Computed values

Within DFT-LDA, CsMg4SbBi2 (#123) is found to have a volume of the conventional unit cell (8 atoms) of 248.8 Å³.